Computed values

Crystal	Space group	Case	Method	Remark	Result
Sc4GeAs2P	P2/m	-	DFT (r2SCAN)	-	electrons per atom (filled shells, As 4s) 1.6; band centre from the Fermi level (filled shells, As 4s) -10.42 eV; electrons per atom (filled shells, As 4p) 4.0; band centre from the Fermi level (filled shells, As 4p) -2.31 eV; electrons per atom (filled shells, P 3p) 4.1; band centre from the Fermi level (filled shells, P 3p) -2.38 eV
CuBiP2Se6	P-31c	-	r2SCAN shifted to the HSE06 gap + spin-orbit coupling	-	computed onset above band gap 0.10 eV; onset of direct absorption at 10 per μm 1.77 eV; direct absorption at 589 nm 34 per μm; efficiency of an ideal solar cell 0.5 μm thick by direct absorption 29.7 %
tetragonal zirconium tetrafluoride	-	-	DFT (r2SCAN)	-	electron density of states mass 2.6 m_e; effective density of conduction states at 300 K 1.1e+20 per cm³; distance to the next conduction band 0.19 eV; hole mass 4.6 m_e; hole density of states mass 8.9 m_e; effective density of valence states at 300 K 6.6e+20 per cm³
Al3Mn (1 1 2)	P42/mnm	-	DFT (r2SCAN)	perhaps lowered by a distortion	surface energy 1.45 J/m2
Bi8K2Se13	C2/m	-	r2SCAN shifted to the HSE06 gap + spin-orbit coupling	-	refractive index at long wavelengths 3.89; electronic permittivity 15.1; refractive index at 589 nm 4.58; birefringence at long wavelengths 0.447; birefringence at 589 nm 0.468; onset of direct absorption at 1 per μm 0.96 eV
Zr3AlN(001)/Ge2ON2(100) junction	-	-	r2SCAN+rVV10	this method failed a lab check: work of separation	work of separation 3.97 J/m²
β-HfMo2O8	C2/c	-	DFT (r2SCAN)	-	rms displacement at 298 K (O, a) 0.107 Å; rms displacement at 298 K (O, b) 0.105 Å; rms displacement at 298 K (O, c) 0.104 Å
WRu	P-6m2	-	DFT (r2SCAN)	-	formation energy 0.13 eV/atom
SrBaSb2O4Cl2	Amm2	-	DFT (PBEsol)	-	computed band gap 3.00 eV
Sn2AgPtSr2	Pmc21	-	DFT (r2SCAN)	-	net magnetic moment 0.00 μB/atom
ZnPtPdMg	I-4m2	-	DFT (r2SCAN)	-	permittivity at 633 nm (ε1) -8.8; permittivity at 633 nm (ε2) 14
TaI2Cl3	P-1	O on Cl's site, site 2i at 0.1 0.78 0.61	r2SCAN+rVV10 with HSE06 band edges	-	zero phonon line (electron capture at charge 0) 1.31 eV; relaxation energy (electron capture at charge 0) 0.61 eV; mean phonon energy (electron capture at charge 0) 19 meV; lower bound on the Huang Rhys factor (electron capture at charge 0) 32.3; classical barrier to nonradiative capture (electron capture at charge 0) 0.20 eV; emission peak if radiative (electron capture at charge 0) 0.70 eV
ZnRu2Mo	P4/mmm	-	DFT (r2SCAN)	-	wavelength (dip in reflectance) 420 nm; reflectance (dip in reflectance) 57 %
magnesium hafnate (MgHfO3)	R-3	-	DFT (r2SCAN)	-	electronic permittivity 3.71; ionic permittivity 10.2; refractive index 1.93; birefringence 0.136; reflectance below the gap 0.100; electronic polarisability 6.49 Å³ per formula unit
Al5Co6Ti	Cmmm	-	DFT (r2SCAN)	-	states at the Fermi level 0.25 per eV per atom
NiPt3Si8	Pm-3m	-	DFT (r2SCAN)	-	density 7.876 g/cm³; mean distance to the nearest neighbour 2.402 Å; lattice constant a 5.679 Å; mean distance from Ni to its 8 nearest neighbours 2.373 Å; mean distance from Pt to its 8 nearest neighbours 2.489 Å
P3121 GeO2(10-10) on Fd-3m ZnGa2O4(111)	-	-	r2SCAN+rVV10	-	work of separation 2.34 J/m²; shortest distance across 1.76 Å
W3Al4Ge2	C2	-	DFT (r2SCAN)	-	absorption of a small sphere in water (400 to 700 nm) 8.9 μm²/μm³; absorption of a small sphere in water (700 to 1350 nm) 4.4 μm²/μm³
NiAg2Rb3Cl8	P-3m1	-	r2SCAN+U+rVV10	-	mean Bader basin volume (Rb) 28.2 Å³; mean Bader basin volume (Ag) 22.6 Å³; mean Bader basin volume (Ni) 9.8 Å³; mean Bader basin volume (Cl) 30.8 Å³
Zn3LaMg2	P6/mmm	-	DFT (r2SCAN)	-	resistivity times mean free path, ρλ (along c) 13.01 10⁻¹⁶ Ω m²
Ba2Sc2O5	Ima2	at 600 K	DFT (r2SCAN)	-	lattice thermal conductivity within one 100 nm grain (a) 1.4 W/(m K); lattice thermal conductivity within one 100 nm grain (b) 1.5 W/(m K); lattice thermal conductivity within one 100 nm grain (c) 1.8 W/(m K)
Ta3Am2FrO10	P4/mmm	-	DFT (r2SCAN)	-	mean Bader charge (Fr) 0.91 e; mean Bader charge (Am) 1.72 e; mean Bader charge (Ta) 2.91 e; mean Bader charge (O) -1.31 e
PdCoO2(0001)/cubic ZrO2(111) junction	-	-	r2SCAN+rVV10	this method failed a lab check: work of separation	work of separation 2.18 J/m²
La2Ti2O7	Cmc21	-	DFT (r2SCAN)	-	mean electron effective mass 2.00 m_e
CuPSe	Pnma	(010) surface, ending in CuPSe over CuPSe	DFT (r2SCAN)	-	surface energy 0.41 J/m2
Ag6Te2Se	C2/m	-	HSE06 + spin-orbit coupling	-	undoped conductivity over relaxation time (300 K) 0.23 ×10¹⁸ per Ω m s; undoped conductivity over relaxation time (600 K) 1.2 ×10¹⁸ per Ω m s; undoped conductivity over relaxation time (900 K) 2.7 ×10¹⁸ per Ω m s
RhAs deposited on AlGaN2(0001)	-	-	DFT (r2SCAN)	-	interface energy 1.22 J/m²
Pd2CaSb	Pnma	tantalum dopant on a calcium site, 1-in-8 replacement	DFT (PBEsol)	-	substitution energy 2.91 eV
PtGe2Te2Se2	C2/m	-	r2SCAN+rVV10	-	computed least direct gap 0.18 eV; computed band gap with spin-orbit coupling 0.10 eV
KLaZnS3	Pnma	-	DFT (r2SCAN)	-	distance to the next valence band 0.00 eV
Mn4SiO10	P42/mnm	-	r2SCAN+U	-	density 5.05 g/cm³
Sr4MgTi3O12	Im-3m	-	DFT (r2SCAN)	-	shear modulus 87.2 GPa; Young's modulus 220 GPa; Poisson ratio 0.26; density 4.84 g/cm³; hydrostatic bulk modulus 156 GPa; universal anisotropy index 0.08